r2SCAN, against HSE06's band edges run on S2TeZn3 (Cc, no. 9), Al_Zn finished: defect's donor level, below the conduction-band bottom = 0.07 eV, defect's acceptor level, above the valence-band top = 2.51 eV, defect's deepest level, from the nearer band edge = 0.07 eV
r2SCAN, against HSE06's band edges run on Hf3GeO8 (I-42m), interstitial Na finished: defect's donor level, below the conduction-band bottom = 1.55 eV, defect's acceptor level, above the valence-band top = 4.84 eV, defect's deepest level, from the nearer band edge = 1.55 eV